Computed values

Calculations on PrZn11 [No. 141] with r²SCAN yield a g(E_F) of 0.23 per eV per atom.

With r²SCAN, we obtain for MnNi2AuN [P4/mmm] a g(E_F) of 0.42 per eV per atom.

With r²SCAN, we obtain for HfNbCAs [No. 164] a g(E_F) of 0.16 per eV per atom.

Calculations on Au2SnTe3 [No. 164] with r2SCAN+rVV10 yield a g(E_F) of 0.39 per eV per atom.

Calculations on NdCo2B2 [No. 14] with r²SCAN yield a g(E_F) of 0.44 per eV per atom.

Calculations on zirconium diantimonide (ZrSb2) [No. 140] with r²SCAN yield a g(E_F) of 0.12 per eV per atom.

Calculations on ordered Ba0.5Ca0.5ZnIn [No. 164] with r²SCAN yield a g(E_F) of 0.36 per eV per atom.

Calculations on Mg2Pt2ZnSi [Ibam] with r²SCAN yield a g(E_F) of 0.34 per eV per atom.

With r²SCAN, we obtain for ScMn2Ni9 [No. 123] a g(E_F) of 0.56 per eV per atom.

Calculations on Y8CuTe4Se3 [No. 166] with r2SCAN+rVV10 yield a g(E_F) of 0.55 per eV per atom.

Calculations on CaMgZnGa [No. 216] with r²SCAN yield a g(E_F) of 0.25 per eV per atom.

Calculations on Hf2Zn3Ga [No. 69] with r²SCAN yield a g(E_F) of 0.37 per eV per atom.

Calculations on Ti2Al4C5 [R-3m] with r²SCAN yield a g(E_F) of 0.18 per eV per atom.

With r²SCAN, we obtain for KIrV2O8 [No. 12] a g(E_F) of 0.15 per eV per atom.

Calculations on ordered Ba0.5Sr0.5MgBi2 [No. 107] with r2SCAN+rVV10 yield a g(E_F) of 0.19 per eV per atom.

With r²SCAN, we obtain for La3Ru8P8 [P4/mmm] a g(E_F) of 0.38 per eV per atom.

Calculations on CaIrGa3 [No. 107] with r²SCAN yield a g(E_F) of 0.46 per eV per atom.

With r²SCAN, we obtain for Sc6MgNi5 [No. 65] a g(E_F) of 0.66 per eV per atom.

With r²SCAN, we obtain for MnCuAu4 [No. 12] a g(E_F) of 0.35 per eV per atom.

With r²SCAN, we obtain for FeIr3Al4 [No. 123] a g(E_F) of 0.21 per eV per atom.

Calculations on hexagonal Mg2Ni [P6222] with r²SCAN yield a g(E_F) of 0.47 per eV per atom.

With r²SCAN, we obtain for Sr2Ag2Ga [C2/m] a g(E_F) of 0.63 per eV per atom.

Calculations on Ba9In4H [I4/m] with r²SCAN yield a g(E_F) of 1.18 per eV per atom.

Calculations on CaRh2Al10 [No. 63] with r²SCAN yield a g(E_F) of 0.16 per eV per atom.